First-principles data

formula & space group & functional & result \\
\hline
Ba2InWO6 & I4/mmm & r2SCAN+U & gap slope with pressure -9.4 meV/GPa; theoretical gap slope with log volume 1.48 eV; theoretical least direct gap slope with log volume 1.48 eV; log moment slope with log volume 0.26; hydrostatic bulk modulus 158 GPa \\
Sr2Rh3PdBi4 & P-4m2 & r2SCAN+rVV10 & absorption of a small sphere in water (400 to 700 nm) 27 μm²/μm³; absorption of a small sphere in water (700 to 1350 nm) 7.7 μm²/μm³ \\
Cu2FeBr4 & I-42m & r2SCAN+U+rVV10 & net magnetic moment 0.6 μB per atom \\
Ag6NiF8 & R-3 & r2SCAN+U and HSE06 & static dielectric constant 10 \\